Calculated properties

r²SCAN+U+rVV10 gives CoAu₂F₈ (space group C2/m, no. 12) an elastic constant (C44) of 26.6 GPa, an elastic constant (C55) of 24.2 GPa, an elastic constant (C66) of 7.5 GPa, an elastic constant (C15) of -2.5 GPa, an elastic constant (C25) of -6.8 GPa and an elastic constant (C35) of -42.3 GPa.
r²SCAN+rVV10 shifted to the HSE06 gap gives Tl₂AgCuI₄ (space group I-42m, no. 121) a refractive index at long wavelengths of 2.51, an electronic permittivity of 6.32, a refractive index at 589 nm of 2.76, a birefringence at long wavelengths of 0.065, a birefringence at 589 nm of 0.065 and an onset of direct absorption at 1 per μm of 2.15 eV.
rev-vdW-DF2 gives WPd₃ (space group I4/mmm, no. 139) a lowest optical phonon at the zone centre (negative if imaginary) of 119.4 cm⁻¹.
DFT-r2SCAN predicts that TbZn2 (space group Imma) has an interband ε2 (0.5 eV) of 60, an interband ε2 (0.75 eV) of 55, an interband ε2 (1 eV) of 37, an interband ε2 (1.25 eV) of 25, an interband ε2 (1.5 eV) of 20 and an interband ε2 (2 eV) of 13.
DFT-r2SCAN predicts that ScCu₂P₂ (space group P-3m1, no. 164) has a mean Bader basin volume (Sc) of 10.5 Å³, a mean Bader basin volume (Cu) of 12.5 Å³ and a mean Bader basin volume (P) of 20.8 Å³.
DFT-r2SCAN gives Sc₆MgIr₅ (space group Immm, no. 71) a mean Bader basin volume (Sc) of 10.1 Å³, a mean Bader basin volume (Mg) of 6.5 Å³ and a mean Bader basin volume (Ir) of 27.7 Å³.
DFT-r2SCAN predicts that AgIn(BF₄)₂ (space group P-3, no. 147) has an electrons per atom (filled shells, Ag 4d) of 10, a band centre from the valence band top (filled shells, Ag 4d) of -0.43 eV, an electrons per atom (filled shells, In 5s) of 1.9, a band centre from the valence band top (filled shells, In 5s) of -0.75 eV, an electrons per atom (filled shells, In 5p) of 0.3 and a band centre from the valence band top (filled shells, In 5p) of -4.43 eV.
DFT-r2SCAN predicts that the (110) surface of orthorhombic BeSiN₂ (space group Pna2₁, no. 33) (remark: may be polar) has a surface energy of 2.73 J/m².
r²SCAN+rVV10 with HSE06 band edges predicts that monolayer ZrS3 on Ti(10-11) (remark: the sheet didn't stay whole; this method failed a lab check: a barrier's change between two contacts, against spectra) has an electron barrier of 0.008 eV and a hole barrier of 2.015 eV.
DFT-r2SCAN predicts that K2Ni2ZrS4 (space group P-1) has an energy above hull of 23 meV/atom, a cohesive energy of 4.43 eV/atom and a density of 3.78 g/cm³.
r²SCAN+SOC gives MgAl₂TeSe₃ (space group P1, no. 1) a valence spin splitting of 7 meV, a valence spin splitting coefficient α of 0.13 eV Å, a conduction spin splitting of 0.00 meV and a conduction spin splitting coefficient α of 0.08 eV Å.
r²SCAN+rVV10 predicts that the (015) surface of Y₂ThN (space group Immm, no. 71) (remark: perhaps lowered by a distortion) has a surface energy of 1.13 J/m².